Cu3Co2Y (P6/mmm, no. 191) was studied in r2SCAN (remark: the magnetic order is undecided), where its net magnetic moment equals 2.69 μB/formula unit.